compound  space group  functional  r2SCAN Sommerfeld coefficient [mJ/(mol K²)]
scandium titanium aluminum carbide ScTi2AlC  P4/mbm, #127  r2SCAN with the coupling to phonons  10.56
Nb2GeB2  P-6m2, #187  r2SCAN with the coupling to phonons  5.96
Hf2Mo3Zn intermetallic  R-3m, #166  r2SCAN with the coupling to phonons  29.78
lithium niobium selenide LiNb2Se4  Pnnm, #58  r2SCAN with the coupling to phonons  15.95
Ir3Te5Se  P31m, #157  r2SCAN with the coupling to phonons  27.39
magnesium titanium boride Mg3Ti2B10  P6/mmm, #191  r2SCAN with the coupling to phonons  6.76
LiSr2PdH6  P4/mmm  r2SCAN with the coupling to phonons  6.73
Sc3Mg2In intermetallic  P-3m1, #164  r2SCAN with the coupling to phonons  15.28